* orthorhombic BeZn2S3 (Imm2, No. 44): DFT (r2SCAN) unit-cell volume (Z = 2) 212.6 Å³, volume per atom 17.71 Å³
* cubic Os2TaGa (Fm-3m, No. 225): r²SCAN+rVV10 conventional cell volume (16 atoms) 236.5 Å³